PET-OMAD-S (machine-learned potential) predicts that As2Ga3Sb (P3m1) has a unit-cell volume (Z = 1) of 147.6 Å³.
MACE-MPA-0 (machine-learned potential) predicts that AlGa2N3 (Imm2) has a unit-cell volume of 135.9 Å³, a number of atoms in the cell of 12 and a volume per atom of 11.33 Å³.